Simulation summary

According to r2SCAN+rVV10, Ba2PdCu (space group R3m) has a cell volume (hexagonal axes, Z = 3) of 433.8 Å³.